First-principles data

Task: estimate the PBEsol result for LiAg2Al (Fm-3m).
Answer: frequency of the lowest Γ-point optical mode (negative values denote imaginary frequencies) 106.6 cm^-1, isotropically averaged linear thermal expansion coefficient (TEC) at 300 K 19.00 ×10⁻⁶ K⁻¹, macroscopic Grüneisen parameter at 300 K 1.979, Cp (300 K) 94.68 J/(mol K) and S_298.15 132.52 J/(mol K)